Cu₆SnWS₈ (space group P-4m2)
functional: r2SCAN
avg. Bader charge (Cu): 0.57 e
avg. Bader charge (Sn): 1.54 e
avg. Bader charge (W): 1.70 e
avg. Bader charge (S): -0.84 e

Mn₂NiAl (space group I-4m2)
functional: r2SCAN
avg. Bader charge (Mn): -0.02 e
avg. Bader charge (Ni): -1.19 e
avg. Bader charge (Al): 1.23 e

CaSn₂O₅ (space group P-1)
functional: r2SCAN
avg. Bader charge (Ca): 1.61 e
avg. Bader charge (Sn): 2.55 e
avg. Bader charge (O): -1.34 e

La6Rh4Ag (space group Cmcm)
functional: r2SCAN
avg. Bader charge (La): 1.26 e
avg. Bader charge (Rh): -1.56 e
avg. Bader charge (Ag): -1.30 e

FePd₁₅Cu₄ (space group P4/mmm)
functional: r2SCAN
avg. Bader charge (Fe): 0.87 e
avg. Bader charge (Pd): -0.14 e
avg. Bader charge (Cu): 0.31 e

NiPdPuO6 (space group P-31c)
functional: r2SCAN+U
avg. Bader charge (Ni): 1.44 e
avg. Bader charge (Pd): 1.47 e
avg. Bader charge (Pu): 2.65 e
avg. Bader charge (O): -0.93 e

PdPt₇ (space group Fm-3m)
functional: r2SCAN
avg. Bader charge (Pd): 0.19 e
avg. Bader charge (Pt): -0.03 e

SmBiNi₂O₆ (space group R3)
functional: r2SCAN+U
avg. Bader charge (Sm): 2.23 e
avg. Bader charge (Bi): 2.50 e
avg. Bader charge (Ni): 1.31 e
avg. Bader charge (O): -1.23 e

Sc₂RuSi₂ (space group P4/mbm)
functional: r2SCAN
avg. Bader charge (Sc): 1.54 e
avg. Bader charge (Ru): -1.09 e
avg. Bader charge (Si): -0.99 e

Nb4InGaB2 (space group P-6m2)
functional: r2SCAN
avg. Bader charge (Nb): 1.13 e
avg. Bader charge (In): -0.55 e
avg. Bader charge (Ga): -0.69 e
avg. Bader charge (B): -1.65 e

Y₃Zn₈Ga₃ (space group Immm)
functional: r2SCAN
avg. Bader charge (Y): 1.64 e
avg. Bader charge (Zn): -0.45 e
avg. Bader charge (Ga): -0.45 e

C₁₈H₁₅ClN₂O₂S (space group P-1)
functional: r2SCAN+rVV10
avg. Bader charge (C): 0.10 e
avg. Bader charge (H): 0.08 e
avg. Bader charge (O): -1.39 e
avg. Bader charge (N): -1.29 e
avg. Bader charge (S): 2.63 e
avg. Bader charge (Cl): -0.25 e